Crystal; Space group; Case; Functional; Remark; Result
ScIrSb; Pnma; -; r²SCAN; -; theoretical band gap 0.00 eV
As in place of Si at the interface of TaSi2(10-10) on Si(001); -; 1.12×10¹⁴ per cm²; HSE06; "an idealized interface; the same calculation in r2SCAN failed its lab check"; "electron barrier 0.58 eV; hole barrier 0.57 eV"
Sc4NiZnGa2; R-3m; -; r²SCAN; -; "colour CIELAB (L*) 75; colour CIELAB (a*) -1; colour CIELAB (b*) 0.00; colour CIELAB (C*) 1"
AgGeF5; C2/c; -; HSE06; -; "electronic permittivity 2.10; refractive index 1.45; birefringence 0.033; reflectance below the gap 0.034; electronic polarisability 6.68 Å³ per formula unit"
Ag2HgGeTe3Se; Cm; -; r2SCAN+rVV10; -; "rms displacement at 298 K (Ag, a) 0.199 Å; rms displacement at 298 K (Ag, b) 0.212 Å; rms displacement at 298 K (Ag, c) 0.226 Å; rms displacement at 298 K (Hg, a) 0.229 Å; rms displacement at 298 K (Hg, b) 0.170 Å; rms displacement at 298 K (Hg, c) 0.202 Å"
Li2TeO3; P-1; -; r2SCAN+D4; -; net magnetic moment 0.00 μB/atom
CaTiPt2Ga2; P-3m1; -; r²SCAN; -; "interband ε2 (0.5 eV) 38; interband ε2 (0.75 eV) 18; interband ε2 (1 eV) 11; interband ε2 (1.25 eV) 16; interband ε2 (1.5 eV) 18; interband ε2 (2 eV) 15"
film of cubic BN (110) on cubic In2O3 (110); -; -; r2SCAN+rVV10; -; "work of separation 2.09 J/m²; shortest distance across 1.48 Å; interface dipole 2.19 eV"
NaCa4Ta3O12; Im-3m; -; MACE-MPA-0 (machine-learned potential); -; bulk modulus 135 GPa
LaPdBi; F-43m; -; HSEsol; -; theoretical least direct gap 1.07 eV
Nb4NiSi; I422; -; r²SCAN; -; "states at the Fermi level per eV per atom of its element (Nb 4d) 0.88; states at the Fermi level per eV per atom of its element (Ni 3d) 0.65; states at the Fermi level per eV per atom of its element (Si 3p) 0.11"
monoclinic HfO2; -; indium–fluorine defect pair (In_{Hf}–F_{i}); HSE06; "In_Hf–F_i can rearrange into a lower defect; shallow levels aren't counted"; lowest stable charge -2 e